At the rVV10 level, MnTiSe4 (C2/m) shows a total magnetic moment of 2.85 μB/formula unit.

At the N12 level, UPTe (P4/nmm) (remark: another spin order may be lower) shows a total magnetic moment of 1.63 μB per formula unit.

At the DFT (r2SCAN) level, Sc3CeS6 (P2_1/m) shows a magnetic moment of 1.0 μB/formula unit.

According to r²SCAN+rVV10, Ga2Al4O10 (Pnnm) has a magnetic moment of 0.00 μB/formula unit.

According to DFT (r2SCAN), MgAgF3 (R-3c) has a net magnetic moment of 0.00 μB per formula unit.

At the DFT (r2SCAN) level, NiPd2Mn2Co3 (P-4m2) (remark: another spin order may be lower) shows a net magnetic moment of 14.78 μB per formula unit.

According to DFT (r2SCAN), Zr2Ir3Si (R-3m) has a total magnetic moment per formula unit of 0.00 μB.

At the DFT (r2SCAN) level, AlGaSb2 (I-42d) shows a magnetic moment per formula unit of 0.00 μB.